Simulation summary

DFT (LDA) predicts that In8Se7S (space group No. 8) (remark: doubtful: the gap is so narrow that the bands may be crossed or inverted) has a calculated band gap of 0.13 eV.
r2SCAN+rVV10 gives YSbTe (space group No. 129) a calculated band gap of 0.00 eV.
DFT-HSE06 predicts that RbKP3 (space group No. 69) has a calculated band gap of 1.31 eV.
r2SCAN+D4 gives C5H5NBrCl (space group No. 11) a calculated band gap of 2.59 eV.